r2SCAN+U+rVV10 predicts that NiTl₂Cl₈ (space group C2/m, #12) has a calculated energy band gap of 2.20 eV. hybrid DFT (HSE06) predicts that Ta₆Ca₃O₁₁ (space group P3̄m1, #164) has a calculated energy band gap of 1.53 eV. r2SCAN+U gives CeTl₂CsCl₆ (space group P2₁/c, #14) a calculated energy band gap of 2.17 eV. hybrid DFT (HSE06) gives Zn₃Cd₃S₅Se (space group P3m1, #156) a calculated energy band gap of 2.27 eV. hybrid DFT (HSE06) predicts that PbCs₂S₂O₈ (space group R3̄m, #166) has a calculated energy band gap of 5.89 eV. hybrid DFT (HSE06) predicts that RbGe₂Br₅ (space group Cmcm, #63) has a calculated energy band gap of 2.17 eV. DFT (r2SCAN) predicts that Sc3Fe8Al (space group R3m) has a calculated energy band gap of 0.00 eV. hybrid DFT (HSE06) predicts that TiZrB (space group Cm, #8) has a calculated energy band gap of 0.00 eV.